formula & space group & functional & result \\
\hline
La2Mo3O12 & P-42_1m & DFT-r2SCAN & in-plane (ab) electron effective mass 2.6 m_e; electron effective mass along the c axis 2.7 m_e \\
Ba2PaAs3 & C2/m & r2SCAN+rVV10 & electron effective mass at 6° from [101] 0.53 m_e; effective mass of electrons along the crystallographic b axis 0.63 m_e; electron effective mass at 5° from [10−1] 1.4 m_e \\
Rb2BeF4 & Pnma & DFT-r2SCAN & effective mass of electrons along the crystallographic b axis 0.50 m_e; electron effective mass along the c axis 0.51 m_e; a-axis electron effective mass 0.53 m_e \\
Ag2Si2O5 & Pbcn & DFT-r2SCAN & a-axis electron effective mass 0.56 m_e; electron effective mass along the c axis 0.64 m_e; effective mass of electrons along the crystallographic b axis 0.75 m_e \\